formula	symmetry	theory	result
orthorhombic CaPtSi	Pnma	DFT-r2SCAN	lightness (L*) 76; CIELAB a* 1; b* value 17; CIELAB chroma 17
tetragonal Zr2PtZn	P4/mmm	DFT-r2SCAN	lightness (L*) 80; CIELAB a* -1; b* value 11; CIELAB chroma 11
monoclinic AgBiSn2Se4	P2/m	r2SCAN+rVV10	lightness (L*) 80; CIELAB a* 2; b* value 3; CIELAB chroma 3
ErBi	Fm-3m	r2SCAN+rVV10	lightness (L*) 70; CIELAB a* 0.00; b* value 0.00; CIELAB chroma 0.00
Y3Pd7Si4	C2/m	DFT-r2SCAN	lightness (L*) 75; CIELAB a* 0.00; b* value 1; CIELAB chroma 1
ScIn5	Cmmm	DFT-r2SCAN	lightness (L*) 89; CIELAB a* 1; b* value 0.00; CIELAB chroma 1
tetragonal Ti3WNi2	P4/mmm	DFT-r2SCAN	lightness (L*) 78; CIELAB a* 3; b* value 0.00; CIELAB chroma 3
orthorhombic Ni6ZnB3	Cmc21	DFT-r2SCAN	lightness (L*) 77; CIELAB a* 1; b* value 10; CIELAB chroma 10
orthorhombic LaRhZn	Pnma	DFT-r2SCAN	lightness (L*) 79; CIELAB a* -2; b* value -1; CIELAB chroma 3
rhombohedral Mg2Ir3Sn2	R-3m	DFT-r2SCAN	lightness (L*) 78; CIELAB a* -2; b* value 8; CIELAB chroma 8
tetragonal Ca2Ag2In	P4/mbm	DFT-r2SCAN	lightness (L*) 84; CIELAB a* -7; b* value 5; CIELAB chroma 9
tetragonal ordered Mg0.5Zn0.5Cu2Al	P4/mmm	DFT-r2SCAN	lightness (L*) 83; CIELAB a* -1; b* value -4; CIELAB chroma 4
hexagonal Rh7B3	P63mc	DFT-r2SCAN	lightness (L*) 83; CIELAB a* 0.00
ScZrPtCu	F-43m	DFT-r2SCAN	lightness (L*) 67; CIELAB a* 6; b* value 10; CIELAB chroma 12
Rh5SnP	P4/mmm	DFT-r2SCAN	lightness (L*) 81; CIELAB a* -4; b* value -2; CIELAB chroma 4
tetragonal VFe4	I4/m	DFT-r2SCAN	lightness (L*) 78; CIELAB a* -1; b* value 2; CIELAB chroma 2